{"compound": "rhombohedral Ba₃MoO₆", "space_group": "R-3", "system": "holes", "method": "HSE06 with spin–orbit coupling", "remark": "The holes are so heavy that they may hop rather than move in bands, which the calculation assumes", "S (600 K, doping 1e+18 cm⁻³) [μV/K]": 841, "S (600 K, doping 1e+19 cm⁻³) [μV/K]": 643, "S (600 K, doping 1e+20 cm⁻³) [μV/K]": 445, "S (600 K, doping 1e+21 cm⁻³) [μV/K]": 249}
{"compound": "orthorhombic AgNbO(SeO₃)₂", "space_group": "Cmcm", "system": "holes", "method": "r²SCAN with spin–orbit coupling", "remark": "The holes are so heavy that they may hop rather than move in bands, which the calculation assumes", "S (600 K, doping 1e+18 cm⁻³) [μV/K]": 773, "S (600 K, doping 1e+19 cm⁻³) [μV/K]": 574, "S (600 K, doping 1e+20 cm⁻³) [μV/K]": 376, "S (600 K, doping 1e+21 cm⁻³) [μV/K]": 176}
{"compound": "tetragonal Cu₂InAlS₄", "space_group": "I-4", "system": "holes", "method": "r²SCAN with spin–orbit coupling", "remark": "The undoped crystal's own electrons and holes change the coefficient by 10 μV/K or more up to 10¹⁸ per cm³ at 900 K, and the second set's often at heavier doping and lower temperature too. Those values hang on the gap, and on giving electrons and holes the same relaxation time. r2SCAN usually makes a gap too narrow. HSE06 gives these bands a gap of 2.06 eV", "S (600 K, doping 1e+18 cm⁻³) [μV/K]": 758, "S (600 K, doping 1e+19 cm⁻³) [μV/K]": 560, "S (600 K, doping 1e+20 cm⁻³) [μV/K]": 364, "S (600 K, doping 1e+21 cm⁻³) [μV/K]": 179}
{"compound": "tetragonal Ba₃Sn₂", "space_group": "P4₃2₁2", "system": "holes", "method": "r²SCAN with spin–orbit coupling", "remark": "The undoped crystal's own electrons and holes change the coefficient by 10 μV/K or more up to 10¹⁹ per cm³ at 600 K and up to 10²⁰ at 900 K, and the second set's often at heavier doping and lower temperature too. Those values, of which some even have their sign reversed, hang on the gap, and on giving electrons and holes the same relaxation time. r2SCAN usually makes a gap too narrow. HSE06 gives these bands a gap of 0.71 eV", "S (600 K, doping 1e+19 cm⁻³) [μV/K]": 470, "S (600 K, doping 1e+20 cm⁻³) [μV/K]": 326, "S (600 K, doping 1e+21 cm⁻³) [μV/K]": 130}
{"compound": "rhombohedral Mg₃MoO₆", "space_group": "R-3", "system": "holes", "method": "HSE06 with spin–orbit coupling", "remark": "The holes are so heavy that they may hop rather than move in bands, which the calculation assumes", "S (600 K, doping 1e+18 cm⁻³) [μV/K]": 813, "S (600 K, doping 1e+19 cm⁻³) [μV/K]": 614, "S (600 K, doping 1e+20 cm⁻³) [μV/K]": 416, "S (600 K, doping 1e+21 cm⁻³) [μV/K]": 214}
{"compound": "rhombohedral Ba₂BiNbO₆", "space_group": "R-3", "system": "electrons", "method": "r²SCAN with spin–orbit coupling", "S (600 K, doping 1e+18 cm⁻³) [μV/K]": -612, "S (600 K, doping 1e+19 cm⁻³) [μV/K]": -415, "S (600 K, doping 1e+20 cm⁻³) [μV/K]": -227, "S (600 K, doping 1e+21 cm⁻³) [μV/K]": -87}
{"compound": "monoclinic BaPt(SO₄)₂", "space_group": "C2/m", "system": "electrons", "method": "r²SCAN with spin–orbit coupling", "S (600 K, doping 1e+18 cm⁻³) [μV/K]": -762, "S (600 K, doping 1e+19 cm⁻³) [μV/K]": -563, "S (600 K, doping 1e+20 cm⁻³) [μV/K]": -364, "S (600 K, doping 1e+21 cm⁻³) [μV/K]": -157}
{"compound": "K3Ta3O6(BO3)2", "space_group": "P-62m", "system": "electrons", "method": "r²SCAN with spin–orbit coupling", "S (600 K, doping 1e+18 cm⁻³) [μV/K]": -551, "S (600 K, doping 1e+19 cm⁻³) [μV/K]": -356, "S (600 K, doping 1e+20 cm⁻³) [μV/K]": -182, "S (600 K, doping 1e+21 cm⁻³) [μV/K]": -74}
{"compound": "monoclinic ZnGe₂F₆", "space_group": "C2/c", "system": "holes", "method": "HSE06 with spin–orbit coupling", "S (600 K, doping 1e+18 cm⁻³) [μV/K]": 667, "S (600 K, doping 1e+19 cm⁻³) [μV/K]": 469, "S (600 K, doping 1e+20 cm⁻³) [μV/K]": 274, "S (600 K, doping 1e+21 cm⁻³) [μV/K]": 98}
{"compound": "monoclinic RbZn(HSeO₃)₂Br", "space_group": "P2/c", "system": "electrons", "method": "HSE06 with spin–orbit coupling", "S (600 K, doping 1e+18 cm⁻³) [μV/K]": -614, "S (600 K, doping 1e+19 cm⁻³) [μV/K]": -417, "S (600 K, doping 1e+20 cm⁻³) [μV/K]": -229, "S (600 K, doping 1e+21 cm⁻³) [μV/K]": -95}
{"compound": "orthorhombic MgTe₂O₅", "space_group": "Pbcn", "system": "holes", "method": "HSE06 with spin–orbit coupling", "S (600 K, doping 1e+18 cm⁻³) [μV/K]": 547, "S (600 K, doping 1e+19 cm⁻³) [μV/K]": 350, "S (600 K, doping 1e+20 cm⁻³) [μV/K]": 166, "S (600 K, doping 1e+21 cm⁻³) [μV/K]": 47}
{"compound": "delafossite AgScO2", "space_group": "R-3m", "system": "electrons", "method": "r²SCAN with spin–orbit coupling", "S (600 K, doping 1e+18 cm⁻³) [μV/K]": -556, "S (600 K, doping 1e+19 cm⁻³) [μV/K]": -359, "S (600 K, doping 1e+20 cm⁻³) [μV/K]": -175, "S (600 K, doping 1e+21 cm⁻³) [μV/K]": -66}
{"compound": "Ca2CrN3", "space_group": "P-1", "system": "electrons", "method": "r²SCAN with spin–orbit coupling", "remark": "The undoped crystal's own electrons and holes change the coefficient by 10 μV/K or more up to 10¹⁹ per cm³ at 900 K, and the second set's often at heavier doping and lower temperature too. Those values hang on the gap, and on giving electrons and holes the same relaxation time. r2SCAN usually makes a gap too narrow. HSE06 gives these bands a gap of 2.04 eV", "S (600 K, doping 1e+18 cm⁻³) [μV/K]": -720, "S (600 K, doping 1e+19 cm⁻³) [μV/K]": -523, "S (600 K, doping 1e+20 cm⁻³) [μV/K]": -326, "S (600 K, doping 1e+21 cm⁻³) [μV/K]": -140}
{"compound": "orthorhombic vanadyl arsenate (VO(AsO₄))", "space_group": "Pnma", "system": "electrons", "method": "HSE06 with spin–orbit coupling", "remark": "The electrons are so heavy that they may hop rather than move in bands, which the calculation assumes", "S (600 K, doping 1e+18 cm⁻³) [μV/K]": -775, "S (600 K, doping 1e+19 cm⁻³) [μV/K]": -576, "S (600 K, doping 1e+20 cm⁻³) [μV/K]": -378, "S (600 K, doping 1e+21 cm⁻³) [μV/K]": -178}
{"compound": "triclinic Hf₇ZrO₁₆", "space_group": "P1", "system": "electrons", "method": "HSE06 with spin–orbit coupling", "S (600 K, doping 1e+18 cm⁻³) [μV/K]": -751, "S (600 K, doping 1e+19 cm⁻³) [μV/K]": -553, "S (600 K, doping 1e+20 cm⁻³) [μV/K]": -356, "S (600 K, doping 1e+21 cm⁻³) [μV/K]": -166}
{"compound": "AgCd2InS4", "space_group": "I-42m", "system": "holes", "method": "HSE06 with spin–orbit coupling", "S (600 K, doping 1e+18 cm⁻³) [μV/K]": 672, "S (600 K, doping 1e+19 cm⁻³) [μV/K]": 475, "S (600 K, doping 1e+20 cm⁻³) [μV/K]": 287, "S (600 K, doping 1e+21 cm⁻³) [μV/K]": 128}